First-principles data

crystal, symmetry, functional, result
K₂SO₄(010) covered by SrF₂(110), -, r2SCAN+rVV10 with HSE06 band edges, valence band lineup (SrF₂ measured from K₂SO₄) -1.62 eV; conduction band lineup (SrF₂ measured from K₂SO₄) -0.134 eV
Au₃ZnSb₂, "I4/mmm, No. 139", r²SCAN, ε_2^inter(3 eV) 8.2; ε_2^inter(5 eV) 4.0
ZrNi₅Sb, "P4/mmm, No. 123", r²SCAN, single-crystal elastic constant C11 191 GPa; single-crystal elastic constant C12 140 GPa; single-crystal elastic constant C13 132 GPa; single-crystal elastic constant C33 217 GPa; single-crystal elastic constant C44 48.3 GPa; single-crystal elastic constant C66 79.4 GPa
K2InGaSb2, Cm, TPSSh, calculated bandgap 0.36 eV